| Formula | Space group | Theory | Result |
|---|---|---|---|
| Ni2TaTe2S | P21/m | r²SCAN+rVV10 | exfoliation energy per unit area 22.1 meV Å⁻²; single-layer E_vac − E_VBM (E_vac − E_F for a metal) 4.83 eV; net magnetic moment per unit area of a freestanding monolayer 0 μB per nm²; calculated bandgap difference ΔE_g (isolated layer minus bulk crystal) 0.00 eV; vacuum level difference across the freestanding monolayer 0.00 eV |
| A15 V3Ge | - | GGA-PBE | average DOS within approximately ±0.2 eV of the Fermi level 1.492 states/eV per atom |
| orthorhombic Pt2CoSi | #69 | r²SCAN | magnetic moment 0.0 Bohr magnetons per atom |
| hexagonal Ni3P | #182 | GGA-PBE | average DOS within approximately ±0.2 eV of the Fermi level 0.430 states/eV per atom |
| tetragonal K2Pt | #140 | r²SCAN | maximum magnetic moment on an individual atom 0.07 Bohr magnetons; μ_0M_s 0.03 T; magnitude of the spin polarization at the Fermi level 19 %; energy change from FM to the most stable non-FM ordering 4.9 meV per magnetic atom |
| tetragonal Co2Pd2Pt | #139 | r²SCAN | ρ 12.86 g/cm³; energy relative to the most stable decomposition products 14 meV per atom; cohesive energy (E_coh) 4.73 eV per atom; density of states at the Fermi energy 0.68 per eV per atom |
| LaO2 | Pa-3 | GGA-PBE | E_f -2.5 eV per atom |
| orthorhombic Ag3CuS2 | #72 | DFT-LDA | conduction-band effective mass 0.23 mₑ |